According to DFT-r2SCAN, PdRhNiTi (space group Pmmm) has a magnetic moment of 0.16 μB per atom.